Simulation summary

r²SCAN+U predicts that CoFeTa4O12 (space group Cmmm) has a maximum phonon frequency of 889 cm^-1, a first moment of the normalized phonon density of states of 360 cm^-1, a Debye temperature Θ_D based on the mean phonon frequency ⟨ω⟩ of 690 K, a maximum phonon gap width Δω_max of 0 cm^-1, a zero-point energy correction of 66.9 meV atom⁻¹ and a c_v at 298 K of 0.332 kJ/(kg K).

r²SCAN+rVV10 and r²SCAN predicts that GeSeS (space group P21/c) has an α_e of 0.646, an electron polaron stabilization energy of 22 meV, a polaron effective mass m*_p (electron) of 0.69 m0, a hole polaron coupling constant (Froehlich alpha) of 0.697, a polaronic binding energy of a hole of 24 meV and a m_pol (holes) of 0.81 m0.

r²SCAN predicts that ScPdGa3 (space group Pm-3m) has a shear modulus μ of 49.5 GPa, a modulus of elasticity of 129 GPa, a Poisson ratio (ν) of 0.30, a mass per unit volume of 7.23 g cm⁻³, a B of 110 GPa and a Ranganathan–Ostoja-Starzewski anisotropy index of 0.06.

r²SCAN+rVV10 with HSE06 band edges predicts that I4/mmm Ba2PbO4(001) on F-43m NbRuSb(110), fit 2 has a valence band discontinuity ΔE_v (positive if higher in Ba2PbO4) of -2.11 eV and a conduction band discontinuity ΔE_c (positive if higher in Ba2PbO4) of -0.698 eV.

r²SCAN predicts that Al3GaMn (space group Imma) has a manganese 3d occupation number per atom of 6.0, a centre of gravity of the occupied Mn 3d states with respect to the Fermi energy of -2.27 eV, a gallium 4s occupation number per atom of 1.2, a centre of gravity of the occupied Ga 4s states with respect to the Fermi energy of -6.34 eV, a gallium 4p occupation number per atom of 2.1 and a centre of gravity of the occupied Ga 4p states with respect to the Fermi energy of -3.94 eV.

r²SCAN+rVV10 gives Pb2CaCs3Cl9 (space group P-3m1) a Ca–Cl nearest-neighbor distance of 2.68 Å, a Pb–Cl nearest-neighbor distance of 2.81 Å and a Cs–Cl nearest-neighbor distance of 3.91 Å.

r²SCAN predicts that Y3NCl6 (space group P-1) has a formation energy of -2.52 eV per atom.

r²SCAN gives TiAg2BeS4 (space group I-42m) (uniaxial strain ∥ [100]: -2%) (remark: without LO-TO splitting) a top zone-centre optical mode of 480 cm^-1.